Simulation summary

r²SCAN run on crystal of GeO2 grown under hydrogen at 10^−0.5 bar, anion share 0.9 and a temperature of 700 °C, with gallium doping of 10^18.3 per cm³ (remark: hydrogen from H2 or its compound with the anion, whichever gives it the lower chemical potential) finished: E_F at 300 K = 0.105 eV, E_A − E_V = 0.112 eV, log₁₀ solid solubility (cm⁻³) = 19.55, dopant supersaturation = -0.438 eV